Simulation summary

[r²SCAN+rVV10 with HSE06 band edges] chalcopyrite CdGeAs₂, hydrogen interstitial defect (Hᵢ): transition level above valence band (+1/0) = 0.52 eV, transition level below conduction band (+1/0) = 0.00 eV
[r²SCAN with spin–orbit coupling] Al₂Ca₃N₄ in C2/c, monoclinic, hole carriers: highest power factor over relaxation time (300 K) = 9.0 ×10¹⁰ W/(m K² s), highest power factor over relaxation time (600 K) = 20 ×10¹⁰ W/(m K² s), highest power factor over relaxation time (900 K) = 30 ×10¹⁰ W/(m K² s)
[HSE06] CoSr₃ON₂ in P4/mmm, tetragonal: computed least direct gap = 2.39 eV, computed band gap with spin-orbit coupling = 2.16 eV
[r²SCAN] ZnIrCa in C2/m, monoclinic: interband ε2 (3 eV) = 13, interband ε2 (5 eV) = 5.6
[r²SCAN with HSE06 band edges] ordered Ge₀.₂₅Si₀.₇₅O₂ in P3₂21, trigonal, antisite silicon on the germanium sublattice (Si(Ge)), under the most favorable growth conditions for the defect (remark: further charges may be stable; Its formation energy is below zero at every Fermi level, so either the crystal takes up this defect in bulk, or a competing phase that would limit it isn't listed): formation energy with Fermi level in mid gap = -0.42 eV
[HSE06 with spin–orbit coupling] GaI₃O₉ in P6₃, hexagonal, hole carriers (remark: The holes are so heavy that they may hop rather than move in bands, which the calculation assumes): Seebeck coefficient at 300 K (doping 1e+18 per cm³) = 763 μV/K, Seebeck coefficient at 300 K (doping 1e+19 per cm³) = 565 μV/K, Seebeck coefficient at 300 K (doping 1e+20 per cm³) = 366 μV/K, Seebeck coefficient at 300 K (doping 1e+21 per cm³) = 165 μV/K
[r²SCAN] SnAu₂Y₅ in I4/mcm, tetragonal: states at the Fermi level per eV per atom of its element (Y 4d) = 1.15, states at the Fermi level per eV per atom of its element (Au 5d) = 0.087, states at the Fermi level per eV per atom of its element (Sn 5s) = 0.036, states at the Fermi level per eV per atom of its element (Sn 5p) = 0.31
[r²SCAN+rVV10] Pa₃LiCs₃Se₈ in R-3m, rhombohedral: field gradient Vzz (Cs) = -11.8 ×10²¹ V/m², field gradient's asymmetry (Cs) = 0.74, quadrupole coupling size (Cs) = 0.982 MHz, highest NQR line (Cs) = 0.198 MHz, field gradient Vzz (Li) = 0.027 ×10²¹ V/m², field gradient's asymmetry (Li) = 0.00
[r²SCAN] MoHfSb₄ in Cm, monoclinic: electrons per atom (filled shells, Hf 5d) = 3.2, band centre from the Fermi level (filled shells, Hf 5d) = -2.49 eV, electrons per atom (filled shells, Mo 4d) = 5.5, band centre from the Fermi level (filled shells, Mo 4d) = -2.49 eV, electrons per atom (filled shells, Sb 5s) = 1.6, band centre from the Fermi level (filled shells, Sb 5s) = -9.64 eV
[r²SCAN] La6RhGe2 in P-62m: resistivity times mean free path along worst axis = 24.2 ×10⁻¹⁶ Ω m², spin polarisation of current = 18 %
[r²SCAN shifted to the HSE06 gap] GaScZnO₄ in R3m, rhombohedral: refractive index at long wavelengths = 1.92, electronic permittivity = 3.68, refractive index at 589 nm = 1.95, birefringence at long wavelengths = 0.031, birefringence at 589 nm = 0.030, Abbe number = 37
[r²SCAN] InSbSe in Pm, monoclinic (remark: signs depend on the cell's orientation): second-harmonic coefficient (d11) = -24.6 pm/V, second-harmonic coefficient (d12) = 20.6 pm/V, second-harmonic coefficient (d32) = -10.1 pm/V, second-harmonic coefficient (d13) = 9.21 pm/V, second-harmonic coefficient (d33) = -5.69 pm/V, second-harmonic coefficient (d31) = -5.57 pm/V
[full matrix elements in PBEsol, on HSE06's bands] BeTe in F-43m, carriers: holes: hole mobility from full matrix elements = 500 cm²/(V s)
[r²SCAN] Ca2MnP2 in Ibam: formation energy = -1.19 eV/atom
[r²SCAN] IrCo₃Mn₂ in P3m1, trigonal: shear modulus = 87 GPa, Young's modulus = 225 GPa
[r²SCAN] β-Li₃AsO₄, evaluated at temperature T = 600 K: frequency below which heat is carried (50%) = 84 cm-1, frequency below which heat is carried (90%) = 244 cm-1